crystal	space group	case	method	volume [Å³/atom]
Au6Sn5	C2/c	-0.75% biaxial strain in the (001) plane	PET-OMat-S (machine-learned potential)	23.3